DFT results

Formula & Symmetry & Case & Functional & Remark & Result & experimental value \\
\hline
Zr2TiTe4 & C2/m, monoclinic & - & r2SCAN+rVV10 & - & logarithmic volume derivative of the magnetic moment 1.90; bulk modulus 57.5 GPa & - \\
DyHoNBr3 & C2/m, monoclinic & - & r2SCAN+rVV10 & - & mean Bader atomic volume of dysprosium 15.6 Å3; mean Bader atomic volume of holmium 15.1 Å3; mean Bader atomic volume of nitrogen 17.0 Å3; mean Bader atomic volume of bromine 34.1 Å3 & - \\
Ga2PSb & - & film, in (010) orientation,, film thickness ca. 7 Å, Miller–Bravais indices {11-20} in the underlying hexagonal lattice & HSE06 & - & calculated bandgap energy 0.0 eV & - \\
Ba4Ge3S9Cl2 & P63 & - & optB88-vdW & - & cell parameter a 9.835 Å; c 12.079 Å & a = 9.82, c = 12.054 Å (hexagonal) \\
GdPd3 & Pm-3m, cubic & - & r2SCAN & - & C11 194 GPa; C12 106 GPa; C44 67.6 GPa & - \\
diaspore (AlO(OH)) & - & p-type transport & r2SCAN with spin–orbit coupling & - & peak thermoelectric power factor per relaxation time at 300 K 9.1 ×10¹⁰ W/(m K² s); peak thermoelectric power factor per relaxation time at 600 K 25 ×10¹⁰ W/(m K² s); peak thermoelectric power factor per relaxation time at 900 K 40 ×10¹⁰ W/(m K² s) & - \\
YScO2Se & P21/m & F on Se's site & HSE06 & - & (+/0) defect level above the top of the valence band 2.73 eV; (+/0) defect level below the bottom of the conduction band 0.52 eV & - \\
AlPSeS3 & P1 & - & r2SCAN shifted to the HSE06 gap & - & refractive index extrapolated to infinite wavelength 2.28; electronic dielectric constant 5.20; n(589 nm) 2.38; double refraction at long wavelengths 0.088; birefringence at a wavelength of 589 nm 0.097; reciprocal dispersive power 18 & - \\
MnPtS4 & C2/m, monoclinic & T = 300 K & r2SCAN+rVV10 & - & median phonon group velocity (heat-carrying modes, κ_max direction) 2.5 km s⁻¹; τ_median of heat carriers along the axis of largest κ 36 ps & - \\
Na2Pt(OH)6 & P-3, trigonal & - & r2SCAN+rVV10 & - & Na-projected mean phonon frequency 210 cm^-1; Pt-projected mean phonon frequency 178 cm^-1; O-projected mean phonon frequency 438 cm^-1; H-projected mean phonon frequency 1709 cm^-1 & - \\
AcAgS2 & P21/c & - & r2SCAN & - & calculated direct gap Eg,dir with spin-orbit coupling included 2.02 eV & - \\
RaTcH9 & P63/mmc, hexagonal & - & r2SCAN & - & distance to the convex hull 0.0 meV per atom; cohesive energy per atom 2.89 eV per atom; mass per unit volume 4.55 g/cc; formation enthalpy with spin-orbit coupling -0.280 eV per atom & - \\
SnCO2Cl & C2/m, monoclinic & - & r2SCAN & without LO-TO splitting & highest-frequency Γ mode without LO–TO splitting 1674 cm^-1 & - \\
BaMgIrIn2 & P4/mmm, tetragonal & - & r2SCAN & - & free-carrier plasma frequency 2.57 eV; rms band velocity at the Fermi level 3.99 ×10⁵ m/s; ρ0 × λ 32.8 ×10⁻¹⁶ Ω m²; ħω_p,min 2.45 eV; max. plasma freq. 2.78 eV; resistivity scaling figure of merit ρλ for the best axis 29.3 ×10⁻¹⁶ Ω m² & - \\
Sc2SbSe & Pmmn, orthorhombic & - & PBEsol with spin–orbit coupling & - & ωp 3.3 eV; RMS Fermi speed 0.43 ×10⁶ m/s; logarithmic moment ωln of the Eliashberg function 20 meV; ħω̄_2 22 meV; EPC constant λ × second moment of the phonon energy ⟨ω²⟩ 110 meV²; phonon energy at which the cumulative electron-phonon coupling λ(ω) reaches half its total 24 meV & - \\
K2Be(C2O4)2 & Pnma, orthorhombic & - & r2SCAN & - & formation energy from the elements -1.7 eV per atom & - \\